PET-OMat-S (machine-learned potential) gives CrNb2CN2 [I4/mmm] a heat of formation of -0.6 eV atom⁻¹.
DFT-r2SCAN gives Mn4CoAuN2 [P-6m2, no. 187] a heat of formation of -0.3 eV atom⁻¹.
In experiments on ThP (Fm-3m), the formation enthalpy is -83.2 kcal/mol (single crystal, 298 K). DFT-PBEsol gives rock-salt ThP a heat of formation of -1.6 eV atom⁻¹.
r2SCAN+rVV10 predicts that C14H4N2O8Pb2 [C2/c] has a heat of formation of -0.6 eV atom⁻¹.
r2SCAN+rVV10 predicts that Sr3AsCl3 [Pm-3m] has a heat of formation of -2.4 eV atom⁻¹.
DFT-r2SCAN gives Nb2GaC MAX phase [P63/mmc] a heat of formation of -0.6 eV atom⁻¹.
mBEEF gives Ba2FePtO6 [Fm-3m, no. 225] (remark: doubtful: it includes the strain energy of another functional's geometry) a heat of formation of -1.9 eV atom⁻¹.
r2SCANh gives chalcopyrite-type BeSiP2 a heat of formation of -0.5 eV atom⁻¹.
DFT-r2SCAN gives PdAgZn5 [Imma, no. 74] a heat of formation of -0.2 eV atom⁻¹.
r2SCAN+rVV10 predicts that Zr6IrSe2 [P-62m] (remark: doubtful: it includes the strain energy of another functional's geometry) has a heat of formation of -0.9 eV atom⁻¹.
DFT-r2SCAN gives a randomly substituted solid solution of NbxMo1−xPt (x = 0.5) [Pmma, no. 51] a heat of formation of -0.5 eV atom⁻¹.
DFT-r2SCAN gives Pd3Au7 [C2/m, no. 12] a heat of formation of -0.1 eV atom⁻¹.